Calculated properties

Formula; Method; Polycrystalline longitudinal sound velocity [km s⁻¹]; Transverse sound velocity vt of the polycrystalline aggregate [km s⁻¹]; Debye temperature from elastic constants [K]
NaCl-type magnesium selenide; PET-OMat-S+D3(BJ) (machine-learned potential); 5.447; 3.289; 399.2